DFT results

SrBaO4 (C2/m) / AM05 / unit cell volume 181.1 Å³ / number of atoms in the cell 12 / volume per atom 15.09 Å³
trigonal AlGa2P2Sb (P3m1, no. 156) / PET-OMat-S (machine-learned potential) / unit cell volume 141.9 Å³ / number of atoms in the cell 6 / volume per atom 23.65 Å³
Heusler AgAuZn2 / optB88-vdW / unit cell volume (16 atoms) 255.5 Å³
R8 Si (R-3) / GFN1-xTB (tight binding) / unit cell volume (hexagonal axes) 477.2 Å³ / number of atoms in the cell 24 / volume per atom 19.88 Å³
Ti6In2N (P-3m1) / DFT-r2SCAN / unit cell volume (Z = 1) 147.1 Å³
tetragonal SnTe3Tl4 (I4/mcm, no. 140) / r²SCAN+rVV10 / unit cell volume (Z = 4) 1015 Å³
trigonal Co3InMn2 (P-3m1, no. 164) / SOGGA / unit cell volume (Z = 2) 144.7 Å³ / volume per atom 12.06 Å³
Sr2ZrSnO6 (Fm-3m) / rigid-ion Morse (force field) / unit cell volume 556.5 Å³ / number of formula units Z 4 / volume per atom 13.91 Å³